DFT results

formula  symmetry  theory  remark  result
amorphous Sb19S81  -  r2SCAN+rVV10  -  density ρ 2.985 g cm⁻³; bond length averaged over all bonds 2.300 Å
Li5Mn2Fe3O10  C2/c  r2SCAN+U  -  density ρ 4.37 g cm⁻³; formation energy with respect to competing phases 16 meV per atom
Ir19Al17Si25  #44  r²SCAN  -  density ρ 8.68 g cm⁻³; cohesive energy 5.78 eV per atom; density of states at the Fermi level 0.29 per eV per atom
ordered TaCoGe0.5Si0.5  #115  r²SCAN  -  density ρ 10.82 g cm⁻³; formation energy with respect to competing phases 32 meV per atom; cohesive energy 6.20 eV per atom
HfGeMoO6  #102  r2SCAN+U  -  density ρ 7.35 g cm⁻³
ZnNi9O10  #2  HSE06  -  density ρ 6.83 g cm⁻³; formation energy with respect to competing phases 16 meV per atom
Rh3Sn  #139  r²SCAN  -  density ρ 11.75 g cm⁻³; mean nearest-neighbour distance 2.753 Å; lattice parameter a 3.990 Å; c-axis lattice parameter 7.589 Å; closest interatomic contact involving rhodium 2.753 Å
TiOsBe2  #225  r²SCAN  -  density ρ 9.34 g cm⁻³; cohesive energy 5.40 eV per atom; density of states at the Fermi level 0.631 per eV per atom
amorphous Ga0.52Zn0.27Sn0.16In0.05O1.445  -  r2SCAN+rVV10  a learned potential made the glass  density ρ 5.693 g cm⁻³; elastic modulus 109.149 GPa; mean coordination of the cations 4.767; bond length averaged over all bonds 1.966 Å; formation energy -1.853 eV per atom
SrCrCoPdP3  #11  r²SCAN  -  density ρ 5.45 g cm⁻³; cohesive energy 4.10 eV per atom; density of states at the Fermi level 0.288 per eV per atom
ordered In0.4Al0.6N  #36  r²SCAN  -  density ρ 5.18 g cm⁻³; formation energy with respect to competing phases 21 meV per atom; cohesive energy 4.95 eV per atom
ordered In0.25Ga0.75Sb0.75As0.25  #25  r²SCAN  -  density ρ 5.527 g cm⁻³; mean nearest-neighbour distance 2.600 Å; lattice parameter a 4.325 Å; lattice parameter b 8.686 Å; c-axis lattice parameter 6.112 Å; average distance between As and its 4 nearest neighbours 2.525 Å
Sr2H2ICl  #99  r²SCAN  -  density ρ 4.03 g cm⁻³; formation energy with respect to competing phases 17 meV per atom; cohesive energy 3.38 eV per atom
La2Pd21P6  #225  r²SCAN  -  density ρ 9.87 g cm⁻³; formation energy with respect to competing phases -32 meV per atom; cohesive energy 4.62 eV per atom; density of states at the Fermi level 0.28 per eV per atom
ScZnGa5  P4/mmm  r²SCAN  -  density ρ 6.172 g cm⁻³; mean nearest-neighbour distance 2.661 Å; lattice parameter a 4.351 Å; c-axis lattice parameter 6.522 Å; ⟨d⟩ from the Sc site to its 14 NNs 2.990 Å
cesium orthotitanate  #2  r²SCAN  -  density ρ 4.65 g cm⁻³; formation energy with respect to competing phases -29 meV per atom; cohesive energy 4.30 eV per atom